Calculated properties

Task: estimate the r²SCAN result for Ca3MnTa3N8 (R-3m).
Answer: 3d-projected electron count per Mn site in the occupied bands 5.1, occupied Mn 3d band centre relative to EF -4.35 eV, 5d-projected electron count per Ta site in the occupied bands 2.7, occupied Ta 5d band centre relative to EF -5.10 eV, 2p-projected electron count per N site in the occupied bands 4.3 and occupied N 2p band centre relative to EF -4.25 eV

Task: estimate the GGA-PBEsol result for hexagonal NbPt3 intermetallic (P63/mmc).
Answer: lowest Γ-point phonon frequency excluding acoustic modes (imaginary reported as negative) 84.85 cm⁻¹, phonon-limited in-plane resistivity ρab at 300 K 39.87 micro-ohm cm, ρph(300 K) along c 52.19 micro-ohm cm, total EPC strength λ 0.409 and electron mean free path at 300 K 6.684 nm

Task: estimate the r²SCAN+rVV10 with HSE06 band edges result for R-3c LaCuO3(01-12) on P-3m1 Mg3Sb2(0001) (remark: this method failed a lab check: a barrier's change between two metals on one substrate).
Answer: ΦBn 0.67 eV and ΦBp -0.16 eV

Task: estimate the r²SCAN result for rhombohedral Li3Pt2In3 intermetallic (R3m).
Answer: volume 17 Å^3/atom

Q: What does r²SCAN+rVV10 give for monoclinic CuGeO3 (C2/m) (temperature: 600 K)?
A: The κL is 6.0 W/mK, the isotopically pure κph is 6.0 W/mK, the κ_lat (grain size 100 nm) is 4.7 W/mK, the phonon thermal diffusivity Dph is 1.8 mm²/s, the CV is 3.37 MJ/(m³ K) and the heat-capacity-weighted anharmonic phonon linewidth as a percentage of frequency is 3.0.

Q: What does r²SCAN give for rhombohedral CoAuS2 (cobalt gold sulfide) (R-3m)?
A: The effective mass of electrons is 0.54 m_0.

Task: estimate the r²SCAN result for tetragonal Mg4CuAg3 intermetallic (P4/mmm).
Answer: interband contribution to ε2 at 3 eV 3.9 and interband contribution to ε2 at 5 eV 2.5

Task: estimate the r²SCAN+rVV10 result for monoclinic Tl3PbPu2Te6 (thallium lead plutonium telluride) (C2/m).
Answer: density of states at the Fermi level with spin-orbit coupling 0.43 per eV per atom

Q: What does r²SCAN+rVV10 give for monoclinic Ta2MoTe6 (tantalum molybdenum telluride) (C2/m)?
A: The ΔEf is -0.4 eV/atom.

Task: estimate the PET-OMAD-S (machine-learned potential) result for rhombohedral Pb2Sn2S3Se (R-3m).
Answer: bulk modulus B 53 GPa

Task: estimate the HSE06 result for a Fe-on-Cu substitution (FeCu) in monoclinic Ca3Cu2Al7 intermetallic (C2/m) (1 out of 6) (remark: doubtful).
Answer: energy of substitution 0.6 eV

Task: estimate the r²SCAN shifted to the HSE06 gap + SOC result for triclinic Tl2Zn(H2P2O7)2·2H2O (P-1).
Answer: refractive index at 589 nm in a direction 41° from the a axis 1.66, n(589 nm) at 27° from the b axis 1.66 and refractive index n for 589 nm light polarised at 24° to the c axis 1.69

Task: estimate the r²SCAN+rVV10 result for CsYMnSe3 (Cmcm).
Answer: maximum integrated spin magnetization within an atomic sphere 4.13 Bohr magnetons

Task: estimate the PET-OMat-S (machine-learned potential) result for monoclinic AgCd2AlSe4 (silver cadmium aluminum selenide) (Cm).
Answer: ΔEf -0.6 eV/atom

Task: estimate the r²SCAN result for orthorhombic Sc4P3Se (Cmmm).
Answer: CIELAB lightness L* 66, CIELAB a* (+ red, − green) -1, b* -3 and colour coordinate C* (CIELAB) 3

Task: estimate the r²SCAN result for Sr2Rh2Cd (Immm).
Answer: unscreened Drude plasma frequency ħω_p 3.53 eV, minimum unscreened ħω_p over polarizations 2.72 eV, first (lowest) plasmon energy 6.14 eV, quasi-static Q_LSPR (−ε1/ε2) at 633 nm 0.09, solar absorptance αs (opaque) 48 % and T_vis of a 10 nm film 34 %